triclinic C16H23N3O6 (space group P1, no. 1) / r2SCAN+rVV10 shifted to the HSE06 gap / RI (long-wavelength limit) 1.74 / optical dielectric constant 3.02 / RI at 589 nm 1.80 / optical birefringence (λ → ∞) 0.371 / birefringence at a wavelength of 589 nm 0.478 / νd 14
R-3c LaCuO3(10-14) on Fd-3m La2Zr2O7(110) / r2SCAN+rVV10 / shortest nearest-neighbour distance across the interface 2.07 Å / interface dipole 0.66 eV
rhombohedral GaIn2Zn (space group R3m, no. 160) / r2SCAN / number of 4s electrons per gallium atom in filled states 1.3 / DOS-weighted average of E − EF over occupied Ga 4s states -6.17 eV / number of 4p electrons per gallium atom in filled states 2.5 / DOS-weighted average of E − EF over occupied Ga 4p states -3.45 eV
monoclinic AgCu3 (space group P21/m, no. 11) / r2SCAN / small-sphere absorption in water over the 400–700 nm range 28 μm²/μm³ / small-sphere absorption in water over the 700–1350 nm range 1.4 μm²/μm³
rhombohedral MgN2Zr (space group R-3m, no. 166), -3% biaxial strain parallel to (0001), zero out-of-plane strain / PBEsol0 / theoretical lowest direct bandgap 3.536 eV
monoclinic Bi2Cs3 (space group C2/c, no. 15) / r2SCAN+rVV10 / real part of the dielectric function at 633 nm 6.9 / imaginary part of the relative permittivity at 633 nm 1.9
CTi2Zn MAX phase / r2SCAN / Bader partial charge averaged over Ti sites 1.48 e / Bader partial charge averaged over Zn sites -0.89 e / Bader partial charge averaged over C sites -2.07 e
tetragonal CaNPSr2 (space group P4/mmm, no. 123), electron transport / HSE06 + SOC / maximum PF/τ at 300 K 2.8 ×10¹⁰ W/(m K² s) / maximum PF/τ at 600 K 10 ×10¹⁰ W/(m K² s) / maximum PF/τ at 900 K 21 ×10¹⁰ W/(m K² s)
MgNbCu4 (space group F-43m) / PET-OMAD-S (machine-learned potential) / atomic volume 13.4 Å³/atom
NbO2F (space group R3m) / a fit to the RPA's screening (on r2SCAN's bands) / screening wave vector 1.19 Å⁻¹
orthorhombic AlBe2CuTe4 (space group Pmn21, no. 31) / HSE06+D3 / net magnetic moment μ 0.00 μB per atom
tetragonal CaIr2Ni4 (space group I4/mmm, no. 139) / r2SCAN / atomic volume 13.7 Å³/atom
tetragonal NbO5V (space group P4/nmm, no. 129) / rev-vdW-DF2 (remark: doubtful) / me* 1.51 m0
Mo4S8Se2Ti, two-dimensional (2D) nanosheet / TASK (remark: doubtful) / E_vac − E_VBM 5.77 eV
hexagonal ZnS (10-10) [4H polytype]/zircon-type CaCrO4 (100) interface / r2SCAN+rVV10 / work of separation (WoS) 0.537 J m-2 / shortest nearest-neighbour distance across the interface 2.02 Å / interface dipole 0.417 eV
monoclinic MgO32Te8Zn7 (space group C2, no. 5), (001) surface plane / r2SCAN / specific surface energy 1.01 J m-2